Computed values

| Formula | Space group | Theory | Optical dielectric constant | Ionic dielectric constant ε_ion | Refractive index n | Birefringence | Below-gap reflectance | α_e [Å³ per formula unit] |
|---|---|---|---|---|---|---|---|---|
| Na2ZnO2 | P21/c | r2SCAN meta-GGA | 3.27 | 5.59 | 1.81 | 0.037 | 0.083 | 6.66 |